{"formula": "TaSiP", "sg": "P4/nmm", "xc": "MACE-MPA-0 (machine-learned potential)", "unit cell volume [Å³]": 89.50, "number of atoms in the cell": 6}
{"formula": "L12 PdCu3", "sg": "Pm-3m", "xc": "PET-MAD-S 1.6 (machine-learned potential)", "volume of the unit cell [Å³]": 49.45, "number of formula units Z": 1}
{"formula": "Al6MoWCo4", "sg": "I4/mmm", "xc": "BEEF-vdW", "remark": "doubtful", "unit cell volume (24 atoms) [Å³]": 309.6}
{"formula": "K2AgAuSeS", "sg": "Cm", "xc": "TM", "conventional cell volume (24 atoms) [Å³]": 604.1}
{"formula": "RhZnPb", "sg": "Pnma", "xc": "r²SCAN", "unit cell volume [Å³]": 214.2, "number of formula units Z": 4}
{"formula": "Ca2YCu9", "sg": "P63/mmc", "xc": "r²SCAN", "unit-cell volume [Å³]": 376.6, "number of atoms in the cell": 24, "volume per atom [Å³]": 15.69}
{"formula": "Y2HfS5", "sg": "Cmcm", "xc": "r2SCAN+rVV10", "unit cell volume [Å³]": 850.9, "number of atoms in the cell": 32}
{"formula": "CeMn2SnO6", "sg": "R3", "xc": "r2SCAN+U", "unit cell volume (hexagonal axes, Z = 3) [Å³]": 384.9}
{"formula": "TiMo5CuAg", "sg": "Pmm2", "xc": "GGA-PBEsol", "unit cell volume [Å³]": 120.0, "number of formula units Z": 1}
{"formula": "Mn2Fe5Co", "sg": "R3m", "xc": "r²SCAN", "volume of the conventional unit cell (hexagonal axes) [Å³]": 241.1, "number of formula units Z": 3}
{"formula": "chalcopyrite zinc germanium diphosphide", "xc": "LDA", "unit cell volume (16 atoms) [Å³]": 306.9}
{"formula": "Cs4ZnAs2", "sg": "R-3m", "xc": "HSE06", "unit cell volume (hexagonal axes, Z = 3) [Å³]": 979.7}
{"formula": "ilmenite-type manganese metastannate", "xc": "r²SCAN", "volume of the unit cell (hexagonal axes, 30 atoms) [Å³]": 360.6}
{"formula": "HgCd", "sg": "R-3m", "xc": "GGA-PBE", "volume of the conventional unit cell (hexagonal axes) [Å³]": 149.2, "number of formula units Z": 3}
{"formula": "BaLiBi", "sg": "P63/mmc", "xc": "MACE-MPA-0 (machine-learned potential)", "cell volume (Z = 2) [Å³]": 200.4}
{"formula": "Zr4Ni2H9", "sg": "P-1", "xc": "r²SCAN", "volume of the unit cell (Z = 2) [Å³]": 261.6}